Computed values

| Crystal | Space group | System | Theory | Volume in RPBE [Å³ per atom] | Formation energy in RPBE [eV per atom] |
|---|---|---|---|---|---|
| Al3Ru4Ta | Im-3m | compare: mixture | RPBE | 14.41 | -0.666 |